Simulation summary

When PuTl₃ (Pm-3m) is calculated with PBEsol, the conventional cell volume is 102.8 Å³ and the number of formula units Z is 1.

When C₅H₉N₃S₂ (P1) is calculated with r2SCAN+D4, the conventional cell volume (19 atoms) is 215.5 Å³.